DFT results

Task: estimate the GGA-PBE result for LiBiO2 (R-3m, rhombohedral).
Answer: volume of the unit cell (hexagonal axes) 166.0 Å³ and number of formula units Z 3

Q: What does r2SCAN meta-GGA give for Ti2NbSn (Cmcm)?
A: The conventional cell volume is 287.7 Å³ and the number of atoms in the cell is 16.

Q: What does r2SCAN meta-GGA give for Ta15C13 (C2/m, monoclinic)?
A: The volume of the unit cell is 660.2 Å³, the number of formula units Z is 2 and the volume per atom is 11.79 Å³.

Q: What does MACE-MPA-0 (machine-learned potential) give for K2NaSb (F-43m, cubic)?
A: The unit cell volume is 524.5 Å³, the number of formula units Z is 4 and the volume per atom is 32.78 Å³.

Q: What does revPBE+D3(BJ) give for Cd2MgSeTe2 (P3m1, trigonal)?
A: The cell volume is 187.9 Å³, the number of formula units Z is 1 and the volume per atom is 31.31 Å³.

Q: What does MACE-MPA-0 (machine-learned potential) give for NbS (niobium monosulfide) (P-6m2, hexagonal)?
A: The cell volume V (2 atoms) is 30.99 Å³ and the volume per atom is 15.49 Å³.

Task: estimate the GGA-PBEsol result for Mo6CoIr (Pm-3, cubic).
Answer: unit cell volume 116.8 Å³ and number of formula units Z 1

Q: What does GFN1-xTB (tight binding) give for NiSi2 (nickel disilicide) (Fm-3m, cubic)?
A: The unit cell volume (12 atoms) is 179.7 Å³.

Q: What does GGA-PBEsol give for Ba4NiAgO8 (Cmmm, orthorhombic)?
A: The unit cell volume is 418.4 Å³ and the number of formula units Z is 2.

Task: estimate the r2SCAN meta-GGA result for La2MgAl2 (Cmmm, orthorhombic).
Answer: cell volume (10 atoms) 278.0 Å³ and volume per atom 27.80 Å³

Task: estimate the PET-OMat-S (machine-learned potential) result for NbCd3 (Pm-3m, cubic).
Answer: unit cell volume (Z = 1) 80.37 Å³

Q: What does HSE06 hybrid DFT give for omega-Zr (P6/mmm)?
A: The unit cell volume is 69.24 Å³, the number of atoms in the cell is 3 and the volume per atom is 23.08 Å³.